First-principles data

We ran DFT-r2SCAN on SrTcO3 [#62] and found that its calculated min. direct gap is 1.44 eV and its bandgap calculated with spin–orbit coupling (SOC) is 1.35 eV.